Within r²SCAN, LiGaSeS (space group #24) (+1.5% biaxial (001) strain at constant perpendicular cell length) is found to have a ΔE vs. the undeformed cell of 2.654 meV atom⁻¹ and a mean in-plane stress σ$_{∥}$ (positive = tensile) of 1.266 GPa.
Cu3Au-type Pt$_{3}$In (ε = +1.6% along [110], all other strain components zero) was studied in PET-OMAD-S (machine-learned potential), where its ΔE vs. the undeformed cell equals 3.587 meV atom⁻¹ and its σ (uniaxial, tension positive) equals 4.402 GPa.
ZrNbSi2Bi2 (space group P4mm) (-2.4% uniaxial strain along [001]) was studied in mBEEF, where its ΔE vs. the undeformed cell equals 5.418 meV atom⁻¹ and its σ (uniaxial, tension positive) equals -3.516 GPa.
Within r²SCAN, Y$_{2}$BiO$_{2}$ (space group #139) (+3.6% strain applied along the [100] axis) (remark: doubtful) is found to have a ΔE vs. the undeformed cell of 5.612 meV atom⁻¹.
Within PET-OMAD-S (machine-learned potential), ScAlN$_{2}$ (space group #141) (biaxial ε$_{∥}$ = +1.5%, (001) plane) is found to have a ΔE vs. the undeformed cell of 5.389 meV atom⁻¹ and a mean in-plane stress σ$_{∥}$ (positive = tensile) of 5.674 GPa.
CsRb2MgBr5 (space group Immm) (+0.75% biaxial strain in the (100) plane) was studied in r²SCAN, where its ΔE vs. the undeformed cell equals 0.486 meV atom⁻¹ and its mean in-plane stress σ$_{∥}$ (positive = tensile) equals 0.270 GPa.
PtS (space group P42/mmc) (-1% uniaxial strain along [100]) was studied in rev-vdW-DF2, where its ΔE vs. the undeformed cell equals 0.873 meV atom⁻¹ and its σ (uniaxial, tension positive) equals -1.470 GPa.
cubic gallium mononitride ([110]–[001] shear strain: +3.6%) was studied in SevenNet-0+D3(BJ) (machine-learned potential), where its ΔE vs. the undeformed cell equals 5.894 meV atom⁻¹ and its shear stress equals 4.564 GPa.
MnNi$_{5}$ (space group #189) (biaxial ε$_{∥}$ = -1.5%, (0001) plane) was studied in MACE-MPA-0 (machine-learned potential), where its ΔE vs. the undeformed cell equals 5.988 meV atom⁻¹ and its mean in-plane stress σ$_{∥}$ (positive = tensile) equals -5.971 GPa.
BaY2O4 (space group Fd-3m) (+0.75% biaxial strain in the (110) plane) was studied in PET-OMAD-S (machine-learned potential), where its ΔE vs. the undeformed cell equals 0.383 meV atom⁻¹ and its mean in-plane stress σ$_{∥}$ (positive = tensile) equals 0.905 GPa.
Within r²SCAN, bismuth oxysulphide (space group #164) (biaxial ε$_{∥}$ = -1%, (0001) plane) is found to have a ΔE vs. the undeformed cell of 1.955 meV atom⁻¹ and a mean in-plane stress σ$_{∥}$ (positive = tensile) of -1.568 GPa.
Within r²SCAN+D3(BJ), BiSbOS$_{2}$ (space group #129) (+3% biaxial (001) strain at constant perpendicular cell length) is found to have a ΔE vs. the undeformed cell of 24.28 meV atom⁻¹ and a mean in-plane stress σ$_{∥}$ (positive = tensile) of 5.792 GPa.